Computed values

compound; symmetry; theory; states at Fermi level with spin-orbit coupling [per eV per atom]
K3CaNp2O9; P-3m1; r2SCAN; 0.74